Simulation summary

V₃Co₇ (No. 12) was studied in DFT-r2SCAN, where its Drude plasma frequency equals 3.11 eV, its RMS Fermi velocity equals 2.39 ×10⁵ m/s, its electrical resistivity times electron MFP equals 14.3 ×10⁻¹⁶ Ω m², its smallest principal plasma frequency equals 2.72 eV, its maximum Drude plasma frequency equals 3.29 eV and its ρλ along the most favorable axis equals 12.7 ×10⁻¹⁶ Ω m². Zr₂CoAu (No. 123) was studied in DFT-r2SCAN, where its Drude plasma frequency equals 3.68 eV, its RMS Fermi velocity equals 3.44 ×10⁵ m/s, its electrical resistivity times electron MFP equals 13.4 ×10⁻¹⁶ Ω m², its smallest principal plasma frequency equals 2.27 eV, its maximum Drude plasma frequency equals 4.21 eV and its ρλ along the most favorable axis equals 10.4 ×10⁻¹⁶ Ω m². Within DFT-r2SCAN, PdSiP (No. 12) is found to have a Drude plasma frequency of 1.92 eV, an RMS Fermi velocity of 5.41 ×10⁵ m/s, an electrical resistivity times electron MFP of 81.0 ×10⁻¹⁶ Ω m², a smallest principal plasma frequency of 1.37 eV, a maximum Drude plasma frequency of 2.64 eV and a ρλ along the most favorable axis of 46.3 ×10⁻¹⁶ Ω m². YPd4CuIn2 (R-3m) was studied in DFT-r2SCAN, where its Drude plasma frequency equals 5.68 eV, its RMS Fermi velocity equals 7.54 ×10⁵ m/s, its electrical resistivity times electron MFP equals 11.8 ×10⁻¹⁶ Ω m², its smallest principal plasma frequency equals 4.20 eV, its maximum Drude plasma frequency equals 6.29 eV and its ρλ along the most favorable axis equals 9.78 ×10⁻¹⁶ Ω m². Within r²SCAN+rVV10, CsCuPaTe4 (P21/m) is found to have a Drude plasma frequency of 2.01 eV, an RMS Fermi velocity of 5.60 ×10⁵ m/s, an electrical resistivity times electron MFP of 70.5 ×10⁻¹⁶ Ω m², a smallest principal plasma frequency of 0.06 eV, a maximum Drude plasma frequency of 3.49 eV and a ρλ along the most favorable axis of 23.5 ×10⁻¹⁶ Ω m². HfIn₂ (No. 65) was studied in DFT-r2SCAN, where its Drude plasma frequency equals 3.88 eV, its RMS Fermi velocity equals 6.32 ×10⁵ m/s, its electrical resistivity times electron MFP equals 21.7 ×10⁻¹⁶ Ω m², its smallest principal plasma frequency equals 3.17 eV, its maximum Drude plasma frequency equals 4.20 eV and its ρλ along the most favorable axis equals 17.9 ×10⁻¹⁶ Ω m². Within DFT-r2SCAN, Ni₃Sn₂Se₂ (No. 166) is found to have a Drude plasma frequency of 3.43 eV, an RMS Fermi velocity of 3.89 ×10⁵ m/s, an electrical resistivity times electron MFP of 17.9 ×10⁻¹⁶ Ω m², a smallest principal plasma frequency of 2.61 eV, a maximum Drude plasma frequency of 3.77 eV and a ρλ along the most favorable axis of 14.8 ×10⁻¹⁶ Ω m². Ti₂TaPd₉ (No. 123) was studied in DFT-r2SCAN, where its Drude plasma frequency equals 2.62 eV, its RMS Fermi velocity equals 2.43 ×10⁵ m/s, its electrical resistivity times electron MFP equals 21.7 ×10⁻¹⁶ Ω m², its smallest principal plasma frequency equals 2.41 eV, its maximum Drude plasma frequency equals 2.72 eV and its ρλ along the most favorable axis equals 19.2 ×10⁻¹⁶ Ω m². Ba₂Ag₄Zn₃Al (No. 115) was studied in DFT-r2SCAN, where its Drude plasma frequency equals 3.93 eV, its RMS Fermi velocity equals 5.37 ×10⁵ m/s, its electrical resistivity times electron MFP equals 18.6 ×10⁻¹⁶ Ω m², its smallest principal plasma frequency equals 3.36 eV, its maximum Drude plasma frequency equals 4.19 eV and its ρλ along the most favorable axis equals 16.1 ×10⁻¹⁶ Ω m². Within DFT-r2SCAN, Cr₂Ni₃Rh₃ (No. 47) is found to have a Drude plasma frequency of 4.75 eV, an RMS Fermi velocity of 3.52 ×10⁵ m/s, an electrical resistivity times electron MFP of 8.43 ×10⁻¹⁶ Ω m², a smallest principal plasma frequency of 4.10 eV, a maximum Drude plasma frequency of 5.09 eV and a ρλ along the most favorable axis of 7.28 ×10⁻¹⁶ Ω m². ordered Hf₂Ga₀.₅Al₀.₅ (No. 124) was studied in DFT-r2SCAN, where its Drude plasma frequency equals 3.63 eV, its RMS Fermi velocity equals 3.35 ×10⁵ m/s, its electrical resistivity times electron MFP equals 13.6 ×10⁻¹⁶ Ω m², its smallest principal plasma frequency equals 2.95 eV, its maximum Drude plasma frequency equals 4.70 eV and its ρλ along the most favorable axis equals 8.76 ×10⁻¹⁶ Ω m². Within DFT-r2SCAN, Ir2GaAl3 (Pmc21) is found to have a Drude plasma frequency of 4.63 eV, an RMS Fermi velocity of 7.34 ×10⁵ m/s, an electrical resistivity times electron MFP of 17.6 ×10⁻¹⁶ Ω m², a smallest principal plasma frequency of 3.21 eV, a maximum Drude plasma frequency of 6.60 eV and a ρλ along the most favorable axis of 9.24 ×10⁻¹⁶ Ω m².